DFT results

Q: What does r2SCAN+rVV10 give for cubic zirconia(111) with a cubic niobium(110) overlayer?
A: The shortest nearest-neighbor distance across the interface is 2.19 Å and the interfacial dipole is 0.66 eV.

Task: estimate the r2SCAN+rVV10 with HSE06 band edges result for carbon at the arsenic position in As1 La1 Se1 Sr1 in R3m (in the growth that favours it most).
Answer: formation energy in the 0 charge state with the Fermi level at the valence band maximum 1.81 eV and formation energy in the -1 charge state with the Fermi level at the valence band maximum 2.49 eV

Q: What does r2SCAN+rVV10 give for monoclinic lanthanum oxyorthosilicate (010) with a tetragonal Ti5Si4(001) overlayer?
A: The shortest nearest-neighbor distance across the interface is 1.87 Å and the interfacial dipole is 1.16 eV.

Q: What does DD-RSH-CAM give for a germanium-on-magnesium antisite in Ge1 Mg2 O4 in Imma (site 4c at 0.25 0.25 0.25) (remark: further charges may be stable)?
A: The (0/2+) transition level above the valence band is 6.10 eV and the (0/2+) transition level below the conduction band is 0.81 eV.

Q: What does HSE06 hybrid DFT give for Cs2TlMn2Cl7 in I4/mmm?
A: The computed E_gap is 5.5 eV.

Task: estimate the r2SCAN+rVV10 result for Pu1 Rb2 Se3 in C2/m.
Answer: mean Bader charge on rubidium atoms 0.79 e, mean Bader charge on plutonium atoms 1.85 e and mean Bader charge on selenium atoms -1.14 e

Q: What does r2SCAN+U+rVV10 shifted to the HSE06 gap give for Br6 Rb1 Sc1 V1 in P-31c?
A: The optical absorption edge at 1 μm⁻¹ (direct transitions only) is 3.31 eV, the computed absorption onset relative to the band gap is 0.06 eV, the optical absorption edge at 10 μm⁻¹ (direct transitions only) is 3.42 eV, the direct contribution to the absorption coefficient at 589 nm is 0.00 per μm and the theoretical maximum power conversion efficiency of a 0.5 μm thick solar cell from direct absorption is 1.3 %.

Task: estimate the r2SCAN meta-GGA result for Cd1 Ge2 Na2 S6 in Cc.
Answer: C46 2.6 GPa

Q: What does HSE03 give for the (11-20) surface of CrTiHfN3 in P3m1 (7.7 Å film) (remark: not the ground state)?
A: The maximum local spin moment is 2.856 μB.

Q: What does r2SCAN meta-GGA give for As4 Se1 Sn5 in C2/m?
A: The average Bader volume of Sn is 22.2 Å³, the average Bader volume of As is 26.0 Å³ and the average Bader volume of Se is 27.9 Å³.

Task: estimate the r2SCAN+rVV10 result for C5H11ClN4O in P2_1.
Answer: electric field gradient Vzz at O -16.7 ×10²¹ V/m², asymmetry parameter η of the O EFG tensor 0.95, magnitude of CQ(O) 10.3 MHz, position of the highest-frequency peak in the oxygen NQR spectrum 2.75 MHz, electric field gradient Vzz at Cl -3.10 ×10²¹ V/m² and asymmetry parameter η of the Cl EFG tensor 0.51

Q: What does r2SCAN+U give for Cr1 O6 Sn1 Y1 in Cc?
A: The K/μ is 2.34, the speed of sound (longitudinal) is 6.64 km/s, the transverse speed of sound is 3.46 km/s, the average speed of sound is 3.88 km/s, the T_Debye is 500 K and the glass limit of κ_lat is 1.4 W m⁻¹ K⁻¹.

Task: estimate the r2SCAN+rVV10 result for a neutral cesium-site vacancy in rhombohedral Cs4PbBr6 (site 6a at 0 0 0.25, Cs-rich).
Answer: ΔEf 4.7 eV

Task: estimate the DFT (PBEsol) result for Ir1 Nb7 in I4/mmm.
Answer: average DOS within approximately ±0.2 eV of the Fermi level 0.672 states/eV per atom, G_Hill 79.51 GPa, isotropic Young's modulus in the Voigt–Reuss–Hill (VRH) scheme 211.8 GPa, elastic stiffness constant C11 308.5 GPa, elastic stiffness constant C12 182.1 GPa and elastic stiffness constant C13 143.2 GPa

Q: What does HSE06 hybrid DFT give for an interstitial hydrogen atom in double perovskite La2MgPtO6?
A: The (-/+) transition level above the valence band is 2.35 eV and the (-/+) transition level below the conduction band is 1.55 eV.

Q: What does r2SCAN + spin-orbit coupling give for Ag2 S4 Tl1 V1 in I-42m?
A: The hole-band spin splitting is 0.00 meV and the SOC-induced conduction-band spin splitting is 0.00 meV.

Task: estimate the r2SCAN meta-GGA result for Ba1 Pt1 Zn1 in P6_3/mmc.
Answer: shortest Pt–Zn bond length 2.56 Å and shortest Ba–Pt bond length 3.44 Å

Task: estimate the r2SCAN meta-GGA result for O5 V2 in P4/nmm.
Answer: K0 54 GPa
Experiment gives O5 V2 (Pmmn) a bulk modulus of 50 GPa.

Task: estimate the r2SCAN meta-GGA result for Ta2PdAl3 in P63/mmc.
Answer: mean Bader charge on tantalum atoms 0.37 e and mean Bader charge on palladium atoms -3.01 e

Q: What does r2SCAN meta-GGA give for Zr3Pd4P4 in I-42m?
A: The min. optical phonon freq. at Γ (imag. as negative) is -50.28 cm⁻¹.

Q: What does HSE06 hybrid DFT give for Ag3 As1 Se4 in P-43m?
A: The computed E_gap is 0.0 eV.

Q: What does r2SCAN meta-GGA give for Pt1 Zn5 Zr1 in P4/mmm?
A: The K0 is 114 GPa.

Task: estimate the DFT (PBEsol) result for Co1 Si1 in Pnma (+2.4% biaxial strain in the (001) plane).
Answer: atomic volume 12 Å³/atom

Q: What does SevenNet-0 (machine-learned potential) give for O7 Si2 Sn1 Ti1 in C2?
A: The min. optical phonon freq. at Γ (imag. as negative) is 34.89 cm⁻¹.

Q: What does r2SCAN meta-GGA give for Al2 Cu2 O5 S2 Sr3 in I4/mmm?
A: The atomic volume is 14 Å³/atom.

Task: estimate the r2SCAN meta-GGA result for Ca8Pt2Sb in C2/m.
Answer: computed E_gap 0.0 eV

Q: What does r2SCAN meta-GGA give for a (100)-oriented Mg2 O8 Te3 surface in C2/c (outermost layer half a layer of O, subsurface half a layer of Te, half a layer of O and O, from the bulk band edges)?
A: The E_vac − E_VBM is 6.1 eV.

Q: What does r2SCAN meta-GGA give for Au4 Ba1 Si2 in Cmmm?
A: The density of states at the Fermi energy is 0.38 per eV per atom.

Task: estimate the r2SCAN meta-GGA result for AuSnP2 in C2/m.
Answer: reflectance at 450 nm 48 %, reflectance at 550 nm 48 %, reflectance at 633 nm 48 % and reflectance at 650 nm 48 %

Task: estimate the r2SCAN meta-GGA result for Co1 Ge2 La2 Ru1 in P-4m2.
Answer: electric field gradient Vzz at La -0.75 ×10²¹ V/m², asymmetry parameter η of the La EFG tensor 0.21, magnitude of CQ(La) 3.73 MHz, position of the highest-frequency peak in the lanthanum NQR spectrum 0.795 MHz, electric field gradient Vzz at Co -6.02 ×10²¹ V/m² and asymmetry parameter η of the Co EFG tensor 0.00

Q: What does r2SCAN meta-GGA give for YZr3F15 in C2/c?
A: The atomic volume is 13 Å³/atom.

Q: What does r2SCAN shifted to the HSE06 gap give for Mg3 P2 in R-3c?
A: The n(0) is 2.73, the ε_inf is 7.43, the RI at 589 nm is 3.02, the birefringence Δn at long wavelengths is 0.021, the birefringence at 589 nm is 0.042 and the optical absorption edge at 1 μm⁻¹ (direct transitions only) is 2.54 eV.